DFT results

Formula & Symmetry & Case & Functional & γ [mJ/(mol K²)] \\
\hline
GaCoGe(100) surface & No. 129 & 3.9 Å thick & PBEsol+DMFT & 11.754 \\